DFT results

[r²SCAN+rVV10] hexagonal Ti(10-10) grown on monoclinic Ga2O3(100) (remark: this method failed a lab check: work of separation): work of separation (WoS) = 2.19 J/m2
[r²SCAN+rVV10] fcc Au(111) grown on monoclinic Bi2Se3O10(110) (remark: this method failed a lab check: work of separation): work of separation (WoS) = 0.382 J/m2
[r²SCAN+rVV10] orthorhombic CaNb2O4(010) grown on cuprite Cu2O(111): work of separation (WoS) = 1.08 J/m2, closest atomic contact across the interface = 2.30 Å
[r²SCAN+rVV10] Fd-3m MgAl2O4(111) on P3121 BaZnO2(0001): work of separation (WoS) = 2.87 J/m2, closest atomic contact across the interface = 1.72 Å, interface dipole barrier = -0.59 eV
[r²SCAN+rVV10] Mo(110) on top of MgO(110) (remark: this method failed a lab check: a work of adhesion's change between two substrates): interfacial cleavage energy = 2.07 J/m2, work of adhesion (lesser of the work of separation and twice the metal surface energy) = 2.07 J/m2, Young's contact angle = 113 °
[r²SCAN+rVV10] cubic BP(110) grown on orthorhombic BaTiO3(010): work of separation (WoS) = 1.53 J/m2, closest atomic contact across the interface = 1.44 Å, interface dipole barrier = 1.98 eV
[r²SCAN+rVV10] I4/m Zr5Te4(110) on I4/mcm Ta2Si(101): work of separation (WoS) = 1.81 J/m2, closest atomic contact across the interface = 2.68 Å, work function of the film minus that of the substrate = -0.38 eV
[r²SCAN+rVV10] hexagonal WN(0001) grown on trigonal Ti6O(0001): work of separation (WoS) = 6.77 J/m2, closest atomic contact across the interface = 2.17 Å, work function of the film minus that of the substrate = 2.26 eV
[r²SCAN+rVV10] tetragonal BaTiO3(100) grown on cubic BN(100): work of separation (WoS) = 2.88 J/m2, closest atomic contact across the interface = 1.37 Å
[r²SCAN+rVV10] orthorhombic ZrGeTe4(010) grown on orthorhombic V2MoO8(010): work of separation (WoS) = 0.441 J/m2, closest atomic contact across the interface = 2.10 Å
[r²SCAN+rVV10] C15 MgCu2(110) grown on columbite MgNb2O6(010) (remark: this method failed a lab check: work of separation): work of separation (WoS) = 1.20 J/m2
[r²SCAN+rVV10] fcc Au(110) grown on orthorhombic ZnSb(001), fit 4 (remark: this method failed a lab check: work of separation): work of separation (WoS) = 1.53 J/m2
[r²SCAN+rVV10] P-6m2 GaSe(0001) on P-3m1 SrMg2Bi2(0001): work of separation (WoS) = 0.27 J/m2, closest atomic contact across the interface = 3.05 Å
[r²SCAN+rVV10] P63/mmc C(0001) on Fd-3m LaMg2(111): work of separation (WoS) = 0.889 J/m2, closest atomic contact across the interface = 2.66 Å, work function of the film minus that of the substrate = 1.21 eV
[r²SCAN+rVV10] hexagonal Ti2AlC(0001) grown on rock-salt MgO(100) (remark: this method failed a lab check: work of separation): work of separation (WoS) = 0.80 J/m2
[r²SCAN+rVV10] fcc Ni(100) grown on cubic MgS(100) (remark: this method failed a lab check: work of separation): work of separation (WoS) = 1.53 J/m2
[r²SCAN+rVV10] I-42d CuBSe2(110) on C2/m Ga2O3(100): work of separation (WoS) = 0.298 J/m2, closest atomic contact across the interface = 3.00 Å, interface dipole barrier = -0.0854 eV
[r²SCAN+rVV10] F-43m InP(110) on P42/nmc HfO2(001), fit 2: work of separation (WoS) = 0.608 J/m2, closest atomic contact across the interface = 2.18 Å, interface dipole barrier = -0.396 eV
[r²SCAN+rVV10] P63/mmc PdTe(0001) on Imm2 Cu2SnTe3(010), fit 3: work of separation (WoS) = 0.324 J/m2, closest atomic contact across the interface = 2.56 Å, work function of the film minus that of the substrate = 0.280 eV
[r²SCAN+rVV10] cubic BN(110) grown on NaCl-type NaH(100): work of separation (WoS) = 0.729 J/m2, closest atomic contact across the interface = 1.22 Å, interface dipole barrier = 1.65 eV
[r²SCAN+rVV10] hexagonal NbN(10-10) grown on monoclinic Ba3P14(011) (remark: this method failed a lab check: work of separation): work of separation (WoS) = 0.51 J/m2
[r²SCAN+rVV10] tetragonal SrGa4(112) grown on orthorhombic TaNi3(010): work of separation (WoS) = 3.50 J/m2, closest atomic contact across the interface = 2.32 Å, work function of the film minus that of the substrate = -0.91 eV
[r²SCAN+rVV10] Re(0001) on top of AlN(10−10) (remark: this method failed its lab check): interfacial cleavage energy = 2.68 J/m2, work of adhesion (lesser of the work of separation and twice the metal surface energy) = 2.68 J/m2, Young's contact angle = 100 °
[r²SCAN+rVV10] rhombohedral Ti2O3(0001) grown on zinc-blende ZnTe(110), fit 3 (remark: this method failed a lab check: work of separation): work of separation (WoS) = 1.15 J/m2